DFT results

r²SCAN gives Cs2GeO3 in P2_1/c, monoclinic a mean Bader charge on cesium atoms of 0.85 e, a mean Bader charge on germanium atoms of 2.38 e and a mean Bader charge on oxygen atoms of -1.36 e. r²SCAN gives Fr3La(PO4)2 in P-3m1, trigonal a calculated band gap of 5.0 eV. r²SCAN gives MgAgAu2Al2 in P-3m1, trigonal a D(E_F) with spin-orbit interaction of 0.24 per eV per atom. r²SCAN+rVV10 predicts that Sb at the S position (site 2 of 3) in wurtz-stannite Cu2MnSiS4 (sublattice concentration 1/16) has a ΔE_sub of 2.9 eV. r²SCAN+rVV10 gives Ti2SeS2 in P-1, triclinic a ΔE_f of -1.6 eV atom⁻¹. r²SCAN gives YCr2O6 in P-31m a T_C of 641 K, a T_ord (mean field) of 1020 K, a Curie–Weiss temperature of 1020 K and a spin wave (SW) bandwidth W_SW of 689 meV. r²SCAN predicts that AgZn2AlSe4 in I-42m, tetragonal has an electron Fröhlich parameter α_e of 0.394, an electron polaron binding energy of 12 meV, an electron polaron mass of 0.15 m_e, a hole polaron coupling constant (Froehlich alpha) of 0.852, a binding energy E_pol of a hole polaron of 26 meV and an average energy of the polar longitudinal-optic modes of 31 meV. r²SCAN gives LaAu6Al4 in P-6m2, hexagonal an avg. Bader vol. (La) of 21.8 Å³, an avg. Bader vol. (Au) of 24.9 Å³ and an avg. Bader vol. (Al) of 7.9 Å³. r²SCAN gives Ba3Bi2O6 in P-1 a nearest-neighbour Bi–O distance of 2.04 Å and a nearest-neighbour Ba–O distance of 2.56 Å. r²SCAN with HSE06 band edges predicts that interstitial H in Ti2Pd2AlSb in I-42d, tetragonal (Δμ at the growth limit of lowest defect ΔH_f) has a defect formation energy with E_F halfway between the VBM and CBM of 0.96 eV. r²SCAN gives Pd3Pt2Ag in P4/mmm, tetragonal an optical dielectric constant (real part, 633 nm) of -16 and an absorptive part ε_2 of the complex permittivity for 633 nm light of 19. HSE06 gives W2IrRu in I4/mmm, tetragonal (keeping the W2IrCo lattice) (remark: without LO-TO splitting) a top zone-centre optical mode of 245 cm⁻¹. r²SCAN shifted to the HSE06 gap gives CdAmTiSbO7 in Imma, orthorhombic a calculated offset of the absorption onset above the band gap of 0.19 eV, an optical absorption edge at 10 μm⁻¹ (direct transitions only) of 2.78 eV, a direct optical absorption coefficient α at λ = 589 nm of 0.00 per μm and a theoretical maximum power conversion efficiency of a 0.5 μm thick solar cell from direct absorption of 5.9 %. r²SCAN predicts that Y5Pt2Au2 in Cmce, orthorhombic has a DOS at the Fermi level of 0.73 per eV per atom. r²SCAN gives La2RhIr3Si4 in P-4m2, tetragonal a nearest-neighbour Ir–Si distance of 2.45 Å, a nearest-neighbour Rh–Si distance of 2.45 Å and a nearest-neighbour La–Ir distance of 3.20 Å. r²SCAN with HSE06 band edges gives Sb at the C position in 3C-SiC (Δμ at the growth limit of lowest defect ΔH_f) (remark: further charges may be stable) a defect formation energy with E_F halfway between the VBM and CBM of 6.02 eV.